DFT results

Hg4Zn4SeSTe6 [P1], +1.2% biaxial strain in the (001) plane by r2SCAN meta-GGA -> longest distance from Se to its first shell of neighbours 2.728 Å, strain normal to the (001) plane -1.084 %
BeSe2 [Pnnm], at 6 GPa by HSE06 hybrid DFT -> longest distance from Se to its first shell of neighbours 2.401 Å, change in volume -6.548 %